At the SCAN+rVV10 level, MoZr3Nb2N6 [P-6m2, hexagonal] shows a volume of the unit cell (12 atoms) of 133.2 Å³.
At the r²SCAN+rVV10 level, SnSe7 [P2] shows a volume of the unit cell of 1884 Å³ and a number of formula units Z of 9.
According to r2SCAN, Ga6N5 [P3m1, trigonal] has a volume of the unit cell (11 atoms) of 133.4 Å³ and a volume per atom of 12.13 Å³.
At the r²SCAN+rVV10 level, V4Ru6ZnIn [I4/mmm, tetragonal] shows a volume of the unit cell of 330.8 Å³ and a number of atoms in the cell of 24.
At the r2SCAN level, La3YS6 [C2/m, monoclinic] shows a volume of the unit cell (Z = 2) of 595.0 Å³.
At the r2SCAN level, CaCu5-type SrCu5 shows a volume of the unit cell of 94.26 Å³ and a number of atoms in the cell of 6.
According to r²SCAN+rVV10, InGeAsO6 [P-31c, trigonal] has a volume of the unit cell of 187.2 Å³ and a number of atoms in the cell of 18.
At the PBEsol level, Zr3NO [R-3, rhombohedral] shows a volume of the unit cell (hexagonal axes) of 422.3 Å³, a number of formula units Z of 6 and a volume per atom of 14.08 Å³.
At the r²SCAN+rVV10 level, Ag2InGaTe2Se2 [C2, monoclinic] shows a volume of the unit cell of 460.8 Å³ and a number of atoms in the cell of 16.
At the r2SCAN level, K2SnH6 [P-3m1, trigonal] shows a volume of the unit cell of 128.9 Å³ and a number of formula units Z of 1.
At the LDA level, V3Mo5 [Im-3m, cubic] shows a volume of the unit cell (Z = 2) of 224.6 Å³.
At the LDA level, Ba2Mg4SbAs3 [Cm, monoclinic] shows a volume of the unit cell of 537.7 Å³ and a number of atoms in the cell of 20.
At the r2SCAN level, CdZnSe2 [Pmn21, orthorhombic] shows a volume of the unit cell of 205.0 Å³ and a number of formula units Z of 2.
According to r2SCAN, A15 V3Au has a volume of the unit cell of 113.4 Å³ and a number of atoms in the cell of 8.
At the SCAN level, MnI2 [P-3m1, trigonal] shows a volume of the unit cell (Z = 1) of 104.7 Å³ and a volume per atom of 34.91 Å³.
At the HSE03+SOC level, BaIn6Sn2 [P4/mmm] shows a volume of the unit cell (Z = 1) of 269.1 Å³.